DFT results

Compound & Space group & Theory & Result \\
\hline
orthorhombic GeMgO$_2$ & #36 & GGA-PBE & unit cell volume (16 atoms) 198.1 Å³ \\
rhombohedral MgRhSr$_2$Zn$_6$ & #166 & r²SCAN & unit cell volume (hexagonal axes, 60 atoms) 1298 Å³; volume per atom 21.63 Å³ \\
beta-O$_2$Pb & - & HSE & unit cell volume (6 atoms) 83.22 Å³ \\
rhombohedral CoGaLa$_2$O$_6$ & #148 & PBE+U & unit cell volume (hexagonal axes) 350.1 Å³; number of atoms in the cell 30 \\
rhombohedral Pd$_3$Se$_2$ & #155 & r²SCAN & unit cell volume (hexagonal axes) 283.5 Å³; number of atoms in the cell 15; volume per atom 18.90 Å³ \\
monoclinic FN$_2$Rb$_2$ & #12 & DFT-LDA & unit cell volume 195.6 Å³; number of formula units Z 2; volume per atom 19.56 Å³ \\
tetragonal CsHf$_2$P$_2$ & #139 & GGA-PBE & unit cell volume 301.0 Å³; number of formula units Z 2; volume per atom 30.10 Å³ \\
orthorhombic K$_2$LiP & #63 & PET-OMat-S+D3(BJ) (machine-learned potential) & unit cell volume 418.6 Å³; number of atoms in the cell 16 \\
tetragonal O$_8$S$_2$Si & #81 & r2SCAN+D4 & unit cell volume 142.7 Å³; number of atoms in the cell 11; volume per atom 12.97 Å³ \\
triclinic CuF$_{20}$In$_4$Sb & #2 & HSE06+D3 & unit cell volume 762.3 Å³; number of atoms in the cell 52 \\
trigonal HfMoP$_4$Ta$_2$ & #156 & r²SCAN & unit cell volume (Z = 1) 127.6 Å³ \\
TaW3B4 & Imm2 & r²SCAN & unit cell volume 168.5 Å³; number of formula units Z 2 \\
tetragonal Ge$_2$SeTe & #123 & GGA-PBEsol & unit cell volume 94.90 Å³; number of formula units Z 1 \\
tetragonal CeIrPtSi$_2$ & #129 & r²SCAN & unit cell volume (10 atoms) 173.7 Å³ \\
tetragonal InZn$_2$Zr$_3$ & #123 & GGA-PBEsol & unit cell volume 113.4 Å³; number of atoms in the cell 6 \\
hexagonal BeSi$_3$Y$_2$ & #191 & r²SCAN & unit cell volume 216.1 Å³; number of atoms in the cell 12 \\
tetragonal RhRu$_2$Ti$_3$ & #123 & r²SCAN & unit cell volume (Z = 1) 87.00 Å³ \\
Tl2Te & P-3m1 & optB86b-vdW & unit cell volume (3 atoms) 105.1 Å³ \\
orthorhombic Hf$_3$Pt & #63 & PET-OMat-S (machine-learned potential) & unit cell volume 331.3 Å³; number of atoms in the cell 16; volume per atom 20.71 Å³ \\
tetragonal Lu$_2$O$_2$Pt & #139 & r²SCAN & unit cell volume 162.0 Å³; number of formula units Z 2 \\
tetragonal AlInN$_2$ & #122 & GGA-PBEsol & unit cell volume 203.5 Å³; number of formula units Z 4; volume per atom 12.72 Å³ \\
cubic ordered Ti$_3$In$_{0.5}$Ga$_{0.5}$N & #225 & PET-OMAD-S (machine-learned potential) & unit cell volume (40 atoms) 554.7 Å³ \\
tetragonal HfMgO$_3$ & #99 & r²SCAN & unit cell volume (Z = 1) 67.63 Å³ \\
MnInO3 & P63cm & r2SCAN+U & unit cell volume 347.4 Å³; number of atoms in the cell 30 \\
tetragonal MnSiTb & #129 & r²SCAN & unit cell volume (6 atoms) 116.5 Å³ \\
tetragonal Ba$_2$O$_9$V$_5$ & #123 & GGA-PBEsol & unit cell volume (16 atoms) 176.8 Å³ \\
orthorhombic AgCuS & #63 & r²SCAN & unit cell volume (12 atoms) 219.9 Å³; volume per atom 18.33 Å³ \\
SrAg5 & P6/mmm & MACE-MPA-0 (machine-learned potential) & unit cell volume 135.8 Å³; number of formula units Z 1; volume per atom 22.63 Å³ \\
tetragonal CoGa$_6$K & #123 & r2SCAN+rVV10 & unit cell volume (Z = 1) 149.0 Å³ \\
AlB2-type B$_2$Ca & - & r²SCAN & unit cell volume (3 atoms) 36.54 Å³ \\
ilmenite-type BiNaO$_3$ & - & revPBE+D3 & unit cell volume (hexagonal axes) 435.6 Å³; number of formula units Z 6; volume per atom 14.52 Å³ \\
rhombohedral NiRu & #166 & SevenNet-l3i5 (machine-learned potential) & unit cell volume (hexagonal axes, 6 atoms) 76.03 Å³; volume per atom 12.67 Å³ \\